r²SCAN run on AuCs6ORb3 (space group Ama2) finished: volume of the unit cell = 3307 Å³, number of atoms in the cell = 44, volume per atom = 75.16 Å³
SevenNet-l3i5 (machine-learned potential) run on CoNiZn2 (space group C2/m) finished: volume of the unit cell = 98.01 Å³, number of formula units Z = 2
PET-OMat-S (machine-learned potential) run on TaTi2W5 (space group I4/mmm) finished: volume of the unit cell (16 atoms) = 261.0 Å³
LDA run on cubic barium stannate finished: volume of the unit cell = 68.39 Å³, number of formula units Z = 1
LAK run on BaPt (space group R-3m) finished: volume of the unit cell (hexagonal axes) = 479.2 Å³, number of formula units Z = 6
GGA-PBEsol run on beta-platinum dioxide finished: volume of the unit cell = 63.91 Å³, number of formula units Z = 2
PET-OMat-S+D3(BJ) (machine-learned potential) run on Ga3In3S3SeTe2 (space group P31m) finished: volume of the unit cell = 322.6 Å³, number of formula units Z = 1
r2SCAN+rVV10 run on Cu2HgSnTe4 (space group I-42m) finished: volume of the unit cell = 475.7 Å³, number of atoms in the cell = 16
MACE-MPA-0 (machine-learned potential) run on Ba2InSiZn2 (space group P-6m2) finished: volume of the unit cell (6 atoms) = 184.1 Å³
GGA-PBEsol run on ordered Zr0.5Ti0.5Si2 (space group Amm2) finished: volume of the unit cell (12 atoms) = 181.9 Å³, volume per atom = 15.16 Å³
LDA run on BInN2 (space group P-6m2) finished: volume of the unit cell = 44.28 Å³, number of atoms in the cell = 4
r²SCAN run on epsilon-iron monosilicide (space group P213) finished: volume of the unit cell (Z = 4) = 85.45 Å³
MACE-MPA-0 (machine-learned potential) run on CaB2O4 (calcium metaborate) (space group I4/m) finished: volume of the unit cell (14 atoms) = 147.1 Å³
r2SCAN+rVV10 run on B4O5Cl2 (space group C2) finished: volume of the unit cell = 374.0 Å³, number of formula units Z = 2
GGA-PBEsol run on Li2RaGeTe2Se2 (space group Fmm2) finished: volume of the unit cell (Z = 4) = 919.7 Å³
PET-OMat-S (machine-learned potential) run on HMnO2 (space group P21/c) finished: volume of the unit cell = 143.4 Å³, number of atoms in the cell = 16, volume per atom = 8.961 Å³
GGA-PBE run on Sb2Sn3 (space group Pn-3m) finished: volume of the unit cell (Z = 2) = 376.3 Å³, volume per atom = 37.63 Å³
r²SCAN run on BaCaCoMnO5 (space group I4/mmm) finished: volume of the unit cell (36 atoms) = 447.0 Å³
MACE-MPA-0 (machine-learned potential) run on Al8CoCu2Ni2Pt3 (space group I4mm) finished: volume of the unit cell = 424.0 Å³, number of formula units Z = 2
vdW-DF3-opt2 run on SeTe3Y (space group P4/nmm) finished: volume of the unit cell = 290.3 Å³, number of atoms in the cell = 10, volume per atom = 29.03 Å³
SCAN run on LaOTiY2 (space group P4/mmm) finished: volume of the unit cell (Z = 1) = 113.6 Å³, volume per atom = 22.72 Å³
r²SCAN run on AlBCaO4 (space group Pnma) finished: volume of the unit cell = 283.9 Å³, number of atoms in the cell = 28
r2SCAN+rVV10 run on Hg2PoTe (space group Cmmm) finished: volume of the unit cell (Z = 4) = 614.7 Å³
GGA-PBEsol run on MgN5TaTi2 (space group Cm) finished: volume of the unit cell = 195.8 Å³, number of formula units Z = 2